## cubic lanthanum aluminate
RPBE results
volume of the unit cell: 56.42 Å³
number of formula units Z: 1
volume per atom: 11.28 Å³

## AlB2As3 (space group P-3m1)
PBE+D3(BJ) results
unit cell volume (12 atoms): 194.1 Å³